When tetragonal Ca2Cu3GaAl4 (P-4m2) is calculated with r2SCAN, the bulk elastic modulus is 76 GPa.